Simulation summary

Q: What does PET-OMAD-S (machine-learned potential) give for Al5N2As2Sb in R3m?
A: The volume of the conventional unit cell (hexagonal axes, Z = 3) is 544.3 Å³.

Q: What does rev-vdW-DF2 give for tetragonal ZrTi2InC (zirconium titanium indium carbide) in P4/mmm?
A: The volume of the conventional unit cell (Z = 1) is 81.93 Å³ and the volume per atom is 16.39 Å³.